With r2SCAN+rVV10, we obtain for SnTiS3 [P2_1/m] a mean Bader basin volume (Ti) of 9.2 Å³, a mean Bader basin volume (Sn) of 20.2 Å³ and a mean Bader basin volume (S) of 25.9 Å³. Calculations on Np2UF11 [Ibam] with r2SCAN+U yield a mean Bader basin volume (U) of 15.9 Å³, a mean Bader basin volume (Np) of 17.5 Å³ and a mean Bader basin volume (F) of 15.8 Å³. Calculations on Cu2BiSe3 [Cc] with r2SCAN+rVV10 yield a mean Bader basin volume (Bi) of 27.5 Å³, a mean Bader basin volume (Cu) of 14.7 Å³ and a mean Bader basin volume (Se) of 28.1 Å³. Calculations on ZnMg2Te3 [Cc] with r2SCAN+rVV10 yield a mean Bader basin volume (Mg) of 7.6 Å³, a mean Bader basin volume (Zn) of 17.1 Å³ and a mean Bader basin volume (Te) of 52.4 Å³. With DFT-r2SCAN, we obtain for Al2Au2Ag [P-1] a mean Bader basin volume (Ag) of 19.0 Å³, a mean Bader basin volume (Au) of 24.7 Å³ and a mean Bader basin volume (Al) of 8.1 Å³. Calculations on MoTa4Ti [C2/m] with DFT-r2SCAN yield a mean Bader basin volume (Ti) of 11.3 Å³, a mean Bader basin volume (Ta) of 18.7 Å³ and a mean Bader basin volume (Mo) of 18.5 Å³. Calculations on C19H17N [P2_1] with r2SCAN+rVV10 yield a mean Bader basin volume (C) of 10.8 Å³, a mean Bader basin volume (H) of 6.6 Å³ and a mean Bader basin volume (N) of 16.1 Å³. With DFT-r2SCAN, we obtain for TiBaSiO5 [C2/c] a mean Bader basin volume (Ba) of 22.2 Å³, a mean Bader basin volume (Ti) of 7.1 Å³, a mean Bader basin volume (Si) of 2.9 Å³ and a mean Bader basin volume (O) of 14.4 Å³.